β-Mo2N(101) covered by hexagonal La(0001) by r²SCAN+rVV10 → work of separation 3.27 J/m², shortest distance across 2.34 Å, contact potential -0.62 eV
α-Ti2Se(010) covered by orthorhombic PdSi(011) by r²SCAN+rVV10 → work of separation 2.88 J/m², shortest distance across 2.47 Å, contact potential 1.09 eV